{"formula": "RuMo3", "sg": "P21/m", "xc": "CHGNet 0.3.0 (machine-learned potential)", "remark": "doubtful: it relaxed to a cell whose proportions differ from the given one's by over 8%", "unit cell volume [Å³]": 123.9, "number of atoms in the cell": 8}